{"formula": "ErTaOs2", "sg": "P4/mmm, No. 123", "xc": "PBEsol", "theoretical density [g/cm³]": 17.69, "N(EF) [per eV per atom]": 0.19}
{"formula": "CsMn2AsPo", "sg": "Cmcm, No. 63", "xc": "r²SCAN+rVV10", "theoretical density [g/cm³]": 5.82, "cohesion energy [eV/atom]": 3.31}
{"formula": "chalcopyrite CdSiP2", "xc": "r²SCAN+rVV10", "theoretical density [g/cm³]": 3.99, "energy above the convex hull of competing phases [meV atom⁻¹]": -121, "cohesion energy [eV/atom]": 3.59, "experiment": "density 3.997 g/cm³ (chalcopyrite, X-ray)"}
{"formula": "BiO", "sg": "R-3m, No. 166", "xc": "r²SCAN+rVV10", "theoretical density [g/cm³]": 9.45, "energy above the convex hull of competing phases [meV atom⁻¹]": 195, "cohesion energy [eV/atom]": 3.62, "N(EF) [per eV per atom]": 0.16}
{"formula": "Po3TeO9", "sg": "R-3", "xc": "r²SCAN+rVV10", "theoretical density [g/cm³]": 8.43, "energy above the convex hull of competing phases [meV atom⁻¹]": 3, "cohesion energy [eV/atom]": 3.84}
{"formula": "UNpSe5", "sg": "Pmmn, No. 59", "xc": "r2SCAN", "theoretical density [g/cm³]": 8.79, "cohesion energy [eV/atom]": 4.62, "N(EF) [per eV per atom]": 0.38}
{"formula": "K2ZnF4", "sg": "I4/mmm, No. 139", "xc": "r2SCAN", "theoretical density [g/cm³]": 3.41, "energy above the convex hull of competing phases [meV atom⁻¹]": -5, "cohesion energy [eV/atom]": 3.83}
{"formula": "GdNb2BeB5", "sg": "P63/mmc, No. 194", "xc": "r2SCAN", "theoretical density [g/cm³]": 7.20, "energy above the convex hull of competing phases [meV atom⁻¹]": 10, "cohesion energy [eV/atom]": 6.46, "N(EF) [per eV per atom]": 0.14}
{"formula": "Rb2InBrCl2", "sg": "P4/nmm, No. 129", "xc": "optB86b-vdW", "theoretical density [g/cm³]": 3.41, "energy above the convex hull of competing phases [meV atom⁻¹]": 18}
{"formula": "Ba2LuBiO6", "sg": "Fm-3m, No. 225", "xc": "r²SCAN+rVV10", "theoretical density [g/cm³]": 8.10, "energy above the convex hull of competing phases [meV atom⁻¹]": -99, "cohesion energy [eV/atom]": 5.58}
{"formula": "Cd2As2Te5", "sg": "C2, No. 5", "xc": "r2SCAN", "theoretical density [g/cm³]": 4.88, "energy above the convex hull of competing phases [meV atom⁻¹]": 74, "cohesion energy [eV/atom]": 2.31}
{"formula": "CaBC5", "sg": "Amm2, No. 38", "xc": "r2SCAN", "theoretical density [g/cm³]": 2.43, "energy above the convex hull of competing phases [meV atom⁻¹]": -5, "cohesion energy [eV/atom]": 6.84, "N(EF) [per eV per atom]": 0.21}